{"formula": "O6 Pb2 Ti1 Zr1", "sg": "P4mm, tetragonal", "xc": "DFT (PBEsol)", "unit-cell volume (10 atoms) [Å³]": 135.4}
{"formula": "Si3 Tc4 V1", "sg": "I4/mcm, tetragonal", "xc": "DFT (r2SCAN)", "unit-cell volume [Å³]": 418.9, "number of atoms in the cell": 32}
{"formula": "B1 La1 N2", "sg": "P-1, triclinic", "xc": "hybrid DFT (HSE06)", "unit-cell volume [Å³]": 303.4, "number of atoms in the cell": 24}
{"formula": "B2 RuAl", "xc": "DFT (PBEsol)", "unit-cell volume (Z = 1) [Å³]": 26.37}